* 1L MoSi2N4 contacted by Y(10-10): r²SCAN+rVV10 with HSE06 band edges (remark: this method failed a lab check: a barrier's change between two contacts, against spectra) n-type barrier height -0.114 eV, p-type barrier height 2.491 eV